Computed values

PdPtS2 (Pmmm, no. 47), temperature: 300 / hybrid DFT (HSE06) / lattice thermal conductivity along c at 300 K by the Boltzmann equation in HSE06 51.65 W/(m K)
AuRbS2Zn (Cmme, no. 67), temperature: 300 / hybrid DFT (HSE06) / lattice thermal conductivity along c at 300 K by the Boltzmann equation in HSE06 0.80 W/(m K)
CdTe5Zn4 (I-4, no. 82), temperature: 300 / hybrid DFT (HSE06) / lattice thermal conductivity along c at 300 K by the Boltzmann equation in HSE06 8.37 W/(m K)
Be4O7Te (P63mc, no. 186), temperature: 300 / hybrid DFT (HSE06) / lattice thermal conductivity along c at 300 K by the Boltzmann equation in HSE06 52.17 W/(m K)
zinc-blende aluminium nitride, temperature: 300 / hybrid DFT (HSE06) / lattice thermal conductivity along c at 300 K by the Boltzmann equation in HSE06 313.60 W/(m K); vs lab value: AlN (P63mc): thermal conductivity 285 W/(m K) (300 K)
normal spinel magnesium aluminium oxide, temperature: 300, grain: 20 / hybrid DFT (HSE06) / lattice thermal conductivity along c at 300 K by the Boltzmann equation in HSE06 36.16 W/(m K); vs lab value: thermal conductivity 0.15 W/(cm K) (spinel, single crystal, 298 K)